Calculated properties

With DFT-r2SCAN, we obtain for intermetallic Zr3IrNi2Zn3 (space group #189) a volume of the conventional unit cell (9 atoms) of 143.0 Å³. Calculations on KNaSiF6 (space group #216) with DFT-r2SCAN yield a volume of the unit cell (Z = 4) of 497.2 Å³ and a volume per atom of 13.81 Å³. With DFT-PBEsol, we obtain for BC8 Sn a unit cell volume of 501.9 Å³ and a number of atoms in the cell of 16. With DFT-r2SCAN, we obtain for SrTiSiO5 (space group #15) a unit cell volume of 389.4 Å³, a number of atoms in the cell of 32 and a volume per atom of 12.17 Å³. Calculations on HfSi4C5 (space group #156) with DFT-PBEsol yield a volume of the unit cell of 113.3 Å³, a number of atoms in the cell of 10 and a volume per atom of 11.33 Å³. With r²SCAN0, we obtain for B33 HfPt a cell volume (Z = 4) of 147.8 Å³ and a volume per atom of 18.47 Å³. Calculations on intermetallic ZnPb (space group #187) with DFT-PBEsol yield a unit cell volume (2 atoms) of 47.22 Å³. With r²SCAN+D3(BJ)-ATM, we obtain for Cs2K2OIBr (space group #107) a cell volume V (14 atoms) of 523.0 Å³ and a volume per atom of 37.35 Å³. Calculations on TaW2ZrSe8 (space group Pmm2) with PBE+D3(BJ) yield a unit cell volume of 254.2 Å³ and a number of atoms in the cell of 12. Calculations on Pb2CGe (space group P63mc) with DFT-PBE yield a volume of the conventional unit cell (Z = 2) of 207.6 Å³. With DFT-r2SCAN, we obtain for SrCaZr2O6 (space group I-42m) a unit-cell volume of 271.2 Å³ and a number of formula units Z of 2. With DFT-r2SCAN, we obtain for barium zinc tin selenide (BaZnSnSe4) (space group #43) a conventional cell volume (Z = 32) of 6866 Å³ and a volume per atom of 30.65 Å³. With MACE-MPA-0 (machine-learned potential), we obtain for barium oxide (BaO2) (space group #141) a cell volume V of 363.9 Å³ and a number of formula units Z of 4. With DFT (LDA), we obtain for Pt4BiSb3As4 (space group #146) a unit cell volume (hexagonal axes) of 718.1 Å³, a number of formula units Z of 3 and a volume per atom of 19.95 Å³. Calculations on Sc2TiGeN (space group P4/mmm) with DFT-PBEsol yield a conventional cell volume of 75.84 Å³, a number of atoms in the cell of 5 and a volume per atom of 15.17 Å³. Calculations on intermetallic RuIrCuAl3 (space group #10) with DFT-r2SCAN yield a cell volume V (Z = 1) of 97.31 Å³. Calculations on Ga2AlP2Sb (space group I-4m2) with PET-OMat-S (machine-learned potential) yield a cell volume (Z = 2) of 283.7 Å³ and a volume per atom of 23.65 Å³. Calculations on potassium aluminum fluoride (KAlF4) (space group #62) with DFT-r2SCAN yield a volume of the unit cell of 711.4 Å³ and a number of atoms in the cell of 48. Calculations on tantalum niobium nitride (Ta2NbN3) (space group #174) with DFT-r2SCAN yield a volume of the unit cell of 68.46 Å³ and a number of atoms in the cell of 6. Calculations on intermetallic Ti3Ru (space group #63) with mBEEF yield a unit cell volume of 247.2 Å³ and a number of atoms in the cell of 16. Calculations on intermetallic CaLaRh2 (space group #123) with DFT-r2SCAN yield a conventional cell volume of 85.65 Å³ and a number of formula units Z of 1. Calculations on GdScWO6 (space group P21) with r²SCAN+U yield a volume of the unit cell (Z = 4) of 459.0 Å³ and a volume per atom of 12.75 Å³. Calculations on NaLaAg10 (space group P6/mmm) with DFT-PBEsol yield a volume of the conventional unit cell of 241.5 Å³, a number of formula units Z of 1 and a volume per atom of 20.12 Å³. Calculations on distorted rutile MoO2 with HSEsol yield a unit cell volume of 128.0 Å³, a number of atoms in the cell of 12 and a volume per atom of 10.67 Å³. With r²SCANh, we obtain for potassium niobium oxide (KNbO3) (space group #221) a unit cell volume of 63.20 Å³ and a number of formula units Z of 1. With DFT-r2SCAN, we obtain for PbHg3F8 (space group Pm-3m) a volume of the unit cell (12 atoms) of 178.6 Å³. Calculations on intermetallic PdPt5Zn6 (space group #10) with DFT-r2SCAN yield a cell volume (12 atoms) of 169.3 Å³ and a volume per atom of 14.11 Å³. Calculations on HfPt6Al (space group P4/mmm) with DFT-HSE06 yield a unit cell volume (Z = 1) of 122.6 Å³. With vdW-DF-cx, we obtain for MoRe6Co (space group P-6m2) a volume of the conventional unit cell (8 atoms) of 114.0 Å³. Calculations on CuAu-I ordered InGaAs2 with PET-OMat-S (machine-learned potential) yield a unit cell volume of 106.8 Å³ and a number of formula units Z of 1. With DFT-HSE06, we obtain for intermetallic Ta2W2Ru (space group #139) a cell volume V of 161.4 Å³ and a number of atoms in the cell of 10. With DFT-HSE06, we obtain for Heusler MnIr2Ga a conventional cell volume (16 atoms) of 223.2 Å³ and a volume per atom of 13.95 Å³.